Calculated properties

V3Rh3Co2 (Immm) by DFT-r2SCAN => magnetic moment per formula unit 2.43 μB
Ti₃Pt₃Al₂ (Cmcm) by DFT-r2SCAN => magnetic moment per formula unit 1.65 μB